First-principles data

## TaW (space group Fd-3m)
LDA results
minimum optical phonon frequency ω_min at the Γ point (imaginary modes negative): 167.4 cm^-1

## NiCu (space group Pmmn)
HISS results
net magnetic moment μ: 0.48 μB/atom

## NiCuAl (space group No. 63)
r²SCAN results
G: 65 GPa
E-modulus: 173 GPa

## Mg₂SeS (space group No. 156)
r²SCAN results
electron eff. mass (ab plane): 0.27 m₀
electron effective mass along the c axis: 0.25 m₀

## C₄H₉NO₂Se (space group No. 2), +1% strain along [010], no Poisson relaxation
rVV10 results
E_strain: 0.108 meV/atom
tension-positive uniaxial stress: 0.514 GPa

## RbCsMgBr₂Cl₂ (space group No. 107)
LDA (VWN) results
remark: doubtful: it includes the strain energy of another functional's geometry
energy of mixing ΔE_mix (reference states: RbCsMgCl₄ and RbCsMgBr₄, both in space group I4mm): -22.93 meV/atom

## KUI₂Br₈ (space group No. 2)
r2SCAN+rVV10 results
in-plane hole effective mass m*_h,∥: 7.2 m₀
valence band DOS mass: 9.0 m₀
N_V (300 K): 6.8e+20 cm^-3
splitting between the top valence band and the next same-spin band: 0.00 eV
separation of the valence-band edges of the two spin channels: 0.01 eV

## Ti₄Ge₂N₇ (space group No. 166)
r2SCAN+rVV10 results
smallest eigenvalue of the plasma frequency tensor: 0.28 eV
second-largest principal plasma energy ħω_p as a fraction of the largest: 1
planar-surface α_s: 48 %
T_vis (daylight, 10 nm thick film): 79 %
localized surface plasmon resonance quality factor −ε_1/ε_2 at 633 nm: 0.00
optical reflectance for 633 nm light: 14 %

## ScCu₂Al (space group No. 225)
r²SCAN results
shortest Cu–Al bond length: 2.67 Å
shortest Sc–Cu bond length: 2.67 Å

## P63/mcm Nb5N6(10-12) on R-3c AlF3(01-12)
r2SCAN+rVV10 with HSE06 band edges results
remark: this method failed a lab check: a barrier's change between two metals on one substrate
barrier height Φ_Bn: 3.20 eV
barrier height Φ_Bp: 7.54 eV

## Pb₂HfO₆ (space group No. 60), (101) face
r²SCAN results
surface formation energy: 1.36 J/m²

## MgMnTeO₆ (space group No. 149), pressurized to 8 GPa
HSE06+BSE results
remark: not the ground state
binding energy E_b of the lowest-energy direct exciton: 1.544 eV
photon energy of the first optically allowed exciton resonance: 3.402 eV
refractive index n at 589 nm with electron-hole interaction: 2.208

## NiGaGe (space group No. 166)
r²SCAN results
avg. Bader charge (Ni): -0.50 e
avg. Bader charge (Ga): 0.38 e
avg. Bader charge (Ge): 0.12 e

## NbCr (space group No. 221)
r²SCAN results
G: 56.5 GPa
E-modulus: 153 GPa
transverse contraction ratio: 0.36
crystallographic density D_x: 8.03 g cm⁻³
incompressibility K: 179 GPa
Ranganathan–Ostoja-Starzewski anisotropy index: 1.4

## Zn₅TeSe₄ (space group No. 119), N_Se, Wyck. 4f, x/a = 0, y/b = 0.5, z/c = 0.05
r2SCAN with HSE06 band edges results
(-1/0) acceptor level above the valence band: 0.09 eV
(-1/0) acceptor level below the conduction band: 1.98 eV

## KMn(SO₄)₂ (space group No. 2)
r2SCAN+U shifted to the HSE06 gap results
refractive index (589 nm, 41° from c): 1.62
refractive index at 589 nm in a direction 34° from the b axis: 1.78
refractive index (589 nm, 49° from c): 1.82

## AgCuAl₂Te₄ (space group No. 121)
r2SCAN+rVV10 results
ΔE_hull: 22 meV/atom
cohesion energy: 3.48 eV per atom
crystallographic density D_x: 5.35 g cm⁻³
formation enthalpy with spin-orbit coupling: -0.366 eV per atom

## Sc6PdSb2 (space group P-62m)
r²SCAN results
bulk elastic modulus: 79 GPa

## Bi₈Fe₅Cr₃O₂₄ (space group No. 1)
r2SCAN+U, an upper bound results
polar well depth: 10.4 meV/atom
polarisation switching energy barrier E_b: 33.4 meV/atom

## Ge₄TeSe₃ (space group No. 160)
r2SCAN+rVV10 results
mean Ge on-site force constant: 70 N/m
mean Te on-site force constant: 88 N/m
mean Se on-site force constant: 74 N/m

## TiVO₄ (space group No. 5)
r2SCAN+U results
μ_0M: 0.17 T

## MgPd5Ga2 (space group I4/mmm)
r²SCAN results
shortest Mg–Pd bond length: 2.71 Å
shortest Pd–Ga bond length: 2.71 Å
Pd–Pd nearest-neighbor distance: 2.71 Å

## NaCl-type SnS
r²SCAN results
reflectance at a wavelength of 450 nm: 58 %
reflectance at a wavelength of 550 nm: 56 %
reflectance at a wavelength of 633 nm: 52 %
reflectance at a wavelength of 650 nm: 52 %

## hR24-WB₃
r²SCAN results
imaginary dielectric function ε_2 (interband only) at 3 eV: 19
imaginary dielectric function ε_2 (interband only) at 5 eV: 11

## Tl₃UNp₃S₈ (space group No. 166)
HSE06 results
computed smallest direct gap: 1.42 eV

## MgMoN2 (space group P63/mmc), +1% uniaxial strain along [11-20], other dimensions held
PBEsol results
electron band mass: 0.59 m₀

## YbCdTiSbO₇ (space group No. 74)
r²SCAN results
net magnetic moment μ: 0.09 μB/atom

## Y₂CoB₆ (space group No. 55)
r²SCAN results
highest spin moment in any atom-centred sphere: 1.31 Bohr magnetons
energy difference E_non-AM − E_AM between the most stable non-altermagnetic and altermagnetic orders: -15 meV per magnetic atom

## Pt₂Zn₃Ge₂ (space group No. 194), In_Zn (9-fold site), on 1 of 18 sublattice sites
MACE-MPA-0 (machine-learned potential) results
remark: doubtful
ΔE_sub: 0.84 eV

## Ba3P6O6N8 (space group P-3), holes
r2SCAN + spin-orbit coupling results
Seebeck coefficient S at T = 300 K and doping concentration 1e+18 cm⁻³: 602 μV K⁻¹
Seebeck coefficient S at T = 300 K and doping concentration 1e+19 cm⁻³: 404 μV K⁻¹
Seebeck coefficient S at T = 300 K and doping concentration 1e+20 cm⁻³: 206 μV K⁻¹
Seebeck coefficient S at T = 300 K and doping concentration 1e+21 cm⁻³: 41 μV K⁻¹

## In₂TeSe₂ (space group No. 12)
r2SCAN+rVV10 results
E_vac − E_CBM (monolayer): 4.76 eV
layer height h from lowest to highest nucleus: 8.04 Å
interlayer spacing in the crystal: 10.40 Å
shortest interatomic distance between layers: 3.78 Å

## NbI₅ (space group No. 2), structure from r2SCAN with the rVV10 vdW correction
r2SCAN+rVV10 with independent particles and HSE06's gap, where absorption reaches 1 per μm results
remark: by direct transitions alone, 0.12 eV above the indirect gap
computed optical (excitonic) gap: 1.42 eV
observed: NbI5 (phase not stated): band gap 1.0 eV